When intermetallic PdAg2 (space group I4/mmm, no. 139) is calculated with SCAN+rVV10, the volume of the conventional unit cell (Z = 2) is 96.17 Å³ and the volume per atom is 16.03 Å³.
We ran MACE-MPA-0 (machine-learned potential) on Heusler NbNi2Ga and found that its cell volume V (Z = 4) is 215.6 Å³.